Computed values

formula; space group; functional; size of the spin moment per neptunium atom with spin-orbit interaction included [Bohr magnetons]; net spin moment μ_S from a spin-orbit calculation [μB per formula unit]
HgIn2NpCl6; R3; r²SCAN+rVV10; 2.73; 2.87